According to hybrid DFT (HSE06), Be3Pb4S3Se4 (R3m) has a computed minimum vertical band gap of 1.933 eV.